DFT results

[MS1] MnNi6Sn in P4/mmm (remark: doubtful: it includes the strain energy of another functional's geometry): formation energy = -0.18 eV/atom
[DFT-r2SCAN] Mn2FeNi in I-4m2: states at the Fermi level = 0.57 per eV per atom
[DFT-r2SCAN] orthorhombic La4NiPd3 in Pmm2, #25: electrons per atom (filled shells, Pd 4d) = 9.2, band centre from the Fermi level (filled shells, Pd 4d) = -3.45 eV
[revTPSS] Y2NiSnO6 in P4/mmm (remark: doubtful: it includes the strain energy of another functional's geometry): formation energy = -2.08 eV/atom
[DFT-r2SCAN] tetragonal LaRu3Ta2 in P4/mmm, #123: elastic constant (C11) = 337 GPa, elastic constant (C12) = 103 GPa, elastic constant (C13) = 94.5 GPa, elastic constant (C33) = 311 GPa, elastic constant (C44) = 46.6 GPa, elastic constant (C66) = 80.7 GPa
[DFT-r2SCAN] AgTi2(PO4)3 in R-3c: vibrational free energy (50 K) = 88 meV/atom, vibrational free energy (100 K) = 86 meV/atom, vibrational free energy (200 K) = 77 meV/atom, vibrational free energy (298 K) = 61 meV/atom, vibrational free energy (600 K) = -19 meV/atom, vibrational free energy (1000 K) = -176 meV/atom
[DFT-r2SCAN] orthorhombic Hf2NPt in Cmcm, #63: formation energy = -1.45 eV/atom
[DFT-PBEsol] AlCuPt, (110)-oriented film, about 8 Å thick, with Co for the outermost Cu: density of states within about 0.2 eV of the Fermi level = 0.868 states/eV per atom, spin polarisation near the Fermi level = -49.74 %, largest spin moment on one atom = 1.672 μB
[r2SCAN+rVV10] triclinic C18H13NO4 in P-1, #2: electron density of states mass = 5.5 m_e, effective density of conduction states at 300 K = 3.2e+20 per cm³, distance to the next conduction band = 0.15 eV, hole mass = 23 m_e, hole density of states mass = 15 m_e, effective density of valence states at 300 K = 1.4e+21 per cm³
[r2SCAN shifted to the HSE06 gap] monoclinic CmS2 in P2_1/c, #14: refractive index at 589 nm (along a) = 3.01, refractive index at 589 nm (along b) = 3.36, refractive index at 589 nm (along c) = 3.79
[DFT-r2SCAN] monoclinic C3Ta2V2 in C2/m, #12, (3 1 -1)-oriented surface, top layer V, then Ta2C3: outer atoms move out from slab middle (V) = -0.26 Å
[DFT-r2SCAN] orthorhombic BLiS3 in Pnma, #62: energy above hull = 33 meV/atom, cohesive energy = 4.04 eV/atom, density = 2.35 g/cm³